DFT results

When ScRh2B3 in Cmcm is calculated with DFT-r2SCAN, the reflectance (450 nm) is 45 %, the reflectance (550 nm) is 49 %, the reflectance (633 nm) is 52 % and the reflectance (650 nm) is 52 %. When Sr2Pt6SiP in R-3m is calculated with DFT-r2SCAN, the reflectance (450 nm) is 48 %, the reflectance (550 nm) is 49 %, the reflectance (633 nm) is 48 % and the reflectance (650 nm) is 48 %. When TbPdGa2 in Cmcm is calculated with DFT-r2SCAN, the reflectance (450 nm) is 48 %, the reflectance (550 nm) is 52 %, the reflectance (633 nm) is 53 % and the reflectance (650 nm) is 53 %. When Zr3AlN in Cmcm is calculated with DFT-r2SCAN, the reflectance (450 nm) is 45 %, the reflectance (550 nm) is 48 %, the reflectance (633 nm) is 50 % and the reflectance (650 nm) is 50 %. We ran DFT-r2SCAN on SrMgZn17 in R3m and found that its reflectance (450 nm) is 78 %, its reflectance (550 nm) is 76 %, its reflectance (633 nm) is 74 % and its reflectance (650 nm) is 74 %. We ran DFT-r2SCAN on Pt5CuSi in P4/mmm and found that its reflectance (450 nm) is 57 %, its reflectance (550 nm) is 63 %, its reflectance (633 nm) is 65 % and its reflectance (650 nm) is 65 %. We ran r2SCAN+rVV10 on TiNbS4 in P2/m and found that its reflectance (450 nm) is 20 %, its reflectance (550 nm) is 38 %, its reflectance (633 nm) is 45 % and its reflectance (650 nm) is 45 %. When Ca2Ni4GaAs3 in P-4m2 is calculated with DFT-r2SCAN, the reflectance (450 nm) is 35 %, the reflectance (550 nm) is 51 %, the reflectance (633 nm) is 52 % and the reflectance (650 nm) is 53 %. We ran DFT-r2SCAN on Ba2NiPd3Sb4 in P-4m2 and found that its reflectance (450 nm) is 33 %, its reflectance (550 nm) is 37 %, its reflectance (633 nm) is 49 % and its reflectance (650 nm) is 51 %. When ScCu8Zn4 in I4/mmm is calculated with DFT-r2SCAN, the reflectance (450 nm) is 60 %, the reflectance (550 nm) is 61 %, the reflectance (633 nm) is 75 % and the reflectance (650 nm) is 76 %. We ran DFT-r2SCAN on Hf2ZrC3 in Pnma and found that its reflectance (450 nm) is 39 %, its reflectance (550 nm) is 43 %, its reflectance (633 nm) is 46 % and its reflectance (650 nm) is 46 %. When Sr3In4Ge2 in C2/m is calculated with DFT-r2SCAN, the reflectance (450 nm) is 61 %, the reflectance (550 nm) is 57 %, the reflectance (633 nm) is 57 % and the reflectance (650 nm) is 57 %. We ran DFT-r2SCAN on MgZn5Ga8 in I-4 and found that its reflectance (450 nm) is 79 %, its reflectance (550 nm) is 78 %, its reflectance (633 nm) is 77 % and its reflectance (650 nm) is 77 %. We ran DFT-r2SCAN on Pd15PtSn4 in P4/mmm and found that its reflectance (450 nm) is 61 %, its reflectance (550 nm) is 66 %, its reflectance (633 nm) is 63 % and its reflectance (650 nm) is 64 %. We ran DFT-r2SCAN on LaAg3Au in I4mm and found that its reflectance (450 nm) is 47 %, its reflectance (550 nm) is 60 %, its reflectance (633 nm) is 65 % and its reflectance (650 nm) is 65 %. When CaIrAuGa2 in P4/nmm is calculated with DFT-r2SCAN, the reflectance (450 nm) is 63 %, the reflectance (550 nm) is 62 %, the reflectance (633 nm) is 64 % and the reflectance (650 nm) is 65 %. We ran DFT-r2SCAN on Pd6B in C2/c and found that its reflectance (450 nm) is 56 %, its reflectance (550 nm) is 60 %, its reflectance (633 nm) is 62 % and its reflectance (650 nm) is 63 %. We ran DFT-r2SCAN on LiTa2Ru3 in P4/mmm and found that its reflectance (450 nm) is 54 %, its reflectance (550 nm) is 56 %, its reflectance (633 nm) is 55 % and its reflectance (650 nm) is 54 %. When BaNiRuAs2 in I-4m2 is calculated with DFT-r2SCAN, the reflectance (450 nm) is 36 %, the reflectance (550 nm) is 36 %, the reflectance (633 nm) is 44 % and the reflectance (650 nm) is 45 %. We ran DFT-r2SCAN on Sc3MgCu4 in R-3m and found that its reflectance (450 nm) is 36 %, its reflectance (550 nm) is 42 %, its reflectance (633 nm) is 55 % and its reflectance (650 nm) is 57 %. We ran DFT-r2SCAN on Ba8PtAu4 in R-3m and found that its reflectance (450 nm) is 41 %, its reflectance (550 nm) is 59 %, its reflectance (633 nm) is 62 % and its reflectance (650 nm) is 62 %. We ran DFT-r2SCAN on Hf2IrIn in P4/mmm and found that its reflectance (450 nm) is 48 %, its reflectance (550 nm) is 50 %, its reflectance (633 nm) is 49 % and its reflectance (650 nm) is 50 %. We ran DFT-r2SCAN on Zn2Ga4Al3 in P3m1 and found that its reflectance (450 nm) is 95 %, its reflectance (550 nm) is 95 %, its reflectance (633 nm) is 95 % and its reflectance (650 nm) is 95 %. When HfTa2Sb in Cmcm is calculated with DFT-r2SCAN, the reflectance (450 nm) is 45 %, the reflectance (550 nm) is 48 %, the reflectance (633 nm) is 52 % and the reflectance (650 nm) is 53 %. When Nb3Mo in Fm-3m is calculated with DFT-r2SCAN, the reflectance (450 nm) is 59 %, the reflectance (550 nm) is 58 %, the reflectance (633 nm) is 58 % and the reflectance (650 nm) is 59 %. We ran DFT-r2SCAN on Rh3GaB in P63/mmc and found that its reflectance (450 nm) is 50 %, its reflectance (550 nm) is 59 %, its reflectance (633 nm) is 62 % and its reflectance (650 nm) is 62 %. When Hf6NbBi2 in P-62m is calculated with DFT-r2SCAN, the reflectance (450 nm) is 51 %, the reflectance (550 nm) is 52 %, the reflectance (633 nm) is 57 % and the reflectance (650 nm) is 56 %. We ran DFT-r2SCAN on Mg2NbPt3 in P4/mmm and found that its reflectance (450 nm) is 55 %, its reflectance (550 nm) is 57 %, its reflectance (633 nm) is 67 % and its reflectance (650 nm) is 68 %. We ran DFT-r2SCAN on LiPdPb in P63/mmc and found that its reflectance (450 nm) is 55 %, its reflectance (550 nm) is 58 %, its reflectance (633 nm) is 75 % and its reflectance (650 nm) is 77 %. We ran DFT-r2SCAN on BaAgAu2Zn2 in P-3m1 and found that its reflectance (450 nm) is 59 %, its reflectance (550 nm) is 65 %, its reflectance (633 nm) is 69 % and its reflectance (650 nm) is 69 %. When LiPd5Tl2 in I4/mmm is calculated with DFT-r2SCAN, the reflectance (450 nm) is 58 %, the reflectance (550 nm) is 61 %, the reflectance (633 nm) is 66 % and the reflectance (650 nm) is 68 %. We ran DFT-r2SCAN on CaLaRhPt in Amm2 and found that its reflectance (450 nm) is 54 %, its reflectance (550 nm) is 53 %, its reflectance (633 nm) is 54 % and its reflectance (650 nm) is 55 %.